Calculations on Fm-3m TaC(100) on I4/mmm In(110) with r2SCAN+rVV10 yield a work of separation of 1.11 J/m², a shortest distance across of 2.66 Å and a contact potential of -0.425 eV. Calculations on MgIrIn in #70 with DFT-r2SCAN yield an interband ε2 (0.5 eV) of 85, an interband ε2 (0.75 eV) of 35, an interband ε2 (1 eV) of 27, an interband ε2 (1.25 eV) of 19, an interband ε2 (1.5 eV) of 10 and an interband ε2 (2 eV) of 8.8. With DFT (LDA), we obtain for CrInTe4 in #10 a calculated band gap of 0.00 eV. Calculations on AgBS2 (100) in #4 (13.0 Å thick film) with HISS yield a surface electron affinity of 4.00 eV. Calculations on Sc6NiZn5 in Cmmm with DFT-r2SCAN yield a shear modulus of 49.4 GPa, a Young's modulus of 125 GPa, a Poisson ratio of 0.26, a density of 5.05 g/cm³, a hydrostatic bulk modulus of 87.0 GPa and a universal anisotropy index of 0.90. With DFT-r2SCAN, we obtain for Hf2ZrPt4Sb4 in #121 an electron density of states mass of 0.84 m_e, an effective density of conduction states at 300 K of 1.9e+19 per cm³, a distance to the next conduction band of 0.05 eV, a hole mass of 0.57 m_e, a hole density of states mass of 2.1 m_e and an effective density of valence states at 300 K of 7.4e+19 per cm³. Calculations on RbSb(SO4)F2 in #33 with DFT-r2SCAN yield an electrons per atom (filled shells, Rb 4p) of 6.0, a band centre from the valence band top (filled shells, Rb 4p) of -8.17 eV, an electrons per atom (filled shells, Sb 5s) of 1.6, a band centre from the valence band top (filled shells, Sb 5s) of -5.12 eV, an electrons per atom (filled shells, Sb 5p) of 1.3 and a band centre from the valence band top (filled shells, Sb 5p) of -3.84 eV. With DFT-PBEsol, we obtain for AgIn3As2Te2 in #115 an elastic constant C44 of 24.65 GPa, a Poisson's ratio (Hill average) of 0.335, a longitudinal speed of sound in a polycrystal of 3.596 km/s, a transverse speed of sound in a polycrystal of 1.790 km/s and an elastic Debye temperature of 191.7 K. Calculations on Sr2NiRhGa4 in #38 with DFT-r2SCAN yield an interband ε2 (0.5 eV) of 79, an interband ε2 (0.75 eV) of 46, an interband ε2 (1 eV) of 32, an interband ε2 (1.25 eV) of 25, an interband ε2 (1.5 eV) of 18 and an interband ε2 (2 eV) of 9.3. Calculations on Au3InGaSn in #11 with DFT-r2SCAN yield a volume of 20.4 Å³ per atom. With DFT-r2SCAN, we obtain for Ta27Os16C26 in #147 (treated as non-magnetic) a density of 16.52 g/cm³, a cohesive energy of 8.34 eV/atom and a states at Fermi level of 0.407 per eV per atom. With MACE-MPA-0 (machine-learned potential), we obtain for MgZn5CdO7 in Cm a lowest optical phonon at the zone centre (negative if imaginary) of 48.95 cm⁻¹. With r2SCAN+rVV10 shifted to the HSE06 gap, we obtain for C8H24Cl2N4 in #14 an onset of direct absorption at 1 per μm of 6.93 eV, a calculated onset above band gap of 0.16 eV, an onset of direct absorption at 10 per μm of 7.18 eV, a direct absorption at 589 nm of 0.00 per μm and an efficiency of an ideal solar cell 0.5 μm thick by direct absorption of 0.0 %. Calculations on Ba2ZnBi2 in #72 (at 300 kelvin) with r2SCAN+rVV10 yield a lattice thermal conductivity within one 100 nm grain (a) of 0.98 W/(m K), a lattice thermal conductivity within one 100 nm grain (b) of 0.78 W/(m K) and a lattice thermal conductivity within one 100 nm grain (c) of 1.2 W/(m K). With DFT-r2SCAN, we obtain for CrAu6Al2 in Fmmm a states at Fermi level with spin-orbit coupling of 0.25 per eV per atom. Calculations on MnCoZn4 in #123 (ε_[100] = -2%, uniaxial) with DFT-PBEsol yield a lowest optical phonon at the zone centre (negative if imaginary) of 84.52 cm⁻¹. Calculations on ilmenite-type ZnTiO3 in R-3 (+1.5% uniaxial strain along [0001]) with r2SCAN+D3(BJ)-ATM yield a volume of 10.3 Å³ per atom. Calculations on Gd3Bi2O8 in Cm with DFT-r2SCAN yield a density of 8.34 g/cm³. With r2SCAN+U, we obtain for Ra2MnMoO6 in #225 an energy above hull of 0.0 meV/atom, a density of 8.07 g/cm³ and a formation energy with spin-orbit coupling of -2.576 eV/atom. Calculations on NpBrClF in #160 with r2SCAN+rVV10 yield an energy above hull of 17 meV/atom, a cohesive energy of 5.04 eV/atom, a density of 6.29 g/cm³ and a formation energy with spin-orbit coupling of -2.822 eV/atom. Calculations on LaCu2Si2 (103) in #139 (terminated by Cu over Si) with DFT-r2SCAN yield an outer atoms move out from slab middle (Cu) of -0.37 Å. With r2SCAN+U, we obtain for Tl3UCl6 in #14 a mean Bader basin volume (Tl) of 33.1 Å³, a mean Bader basin volume (U) of 21.7 Å³ and a mean Bader basin volume (Cl) of 34.6 Å³. Calculations on P6_322 Ni3N(10-11) on a Fm-3m PbS(110) substrate with r2SCAN+rVV10 (remark: this method failed a lab check: work of separation) yield a work of separation of 2.19 J/m². Calculations on SrPb3Zr2S4Te4 in #38 (at the lattice parameters of Ba3SrZr2S4Te4) with DFT-PBEsol (remark: doubtful: the gap is so narrow that the bands may be inverted) yield an electron effective mass of 0.25 electron masses.